{"compound": "ordered In₀.₅Al₀.₅P", "space_group": "P-4m2, #115", "method": "GFN1-xTB (tight binding)", "volume of the unit cell (4 atoms) [Å³]": 95.00}
{"compound": "NaLiTe", "space_group": "P4/nmm, #129", "method": "PBEsol+D3(BJ)", "volume of the unit cell [Å³]": 137.0, "number of atoms in the cell": 6, "volume per atom [Å³]": 22.83}